DFT results

crystal, symmetry, method, result
rock-salt CdS, Fm-3m, PBEsol, unit cell volume 158.1 Å³; number of formula units Z 4
BeCs2GeTe4, Cc, r2SCAN+rVV10, unit cell volume (64 atoms) 2372 Å³
K2NbRuO6, P4/mmm, r2SCAN, unit cell volume (Z = 1) 122.8 Å³; volume per atom 12.28 Å³
ZrBa2GeO6, Fm-3m, BEEF-vdW, unit cell volume 547.0 Å³; number of atoms in the cell 40
InMg2CaO, P4/mmm, r2SCAN, unit cell volume 92.74 Å³; number of atoms in the cell 5; volume per atom 18.55 Å³
Cd3Ge3S2Se2Te2, Cm, PBEsol, unit cell volume 543.5 Å³; number of formula units Z 2
AlMn3Li2O8, C2/m, r2SCAN+U, unit cell volume 271.6 Å³; number of atoms in the cell 28; volume per atom 9.700 Å³
V4C2SSe, P-6m2, r2SCAN+SOC, unit cell volume 93.76 Å³; number of formula units Z 1